Compound  Symmetry  Theory  Result
As1 Br4 I1 Sn4  Cm  HSE06  unit cell volume 718.6 Å³; number of formula units Z 2; volume per atom 35.93 Å³
HZO  I4$_{1}$/a  SevenNet-0 (machine-learned potential)  unit-cell volume 276.6 Å³; number of atoms in the cell 24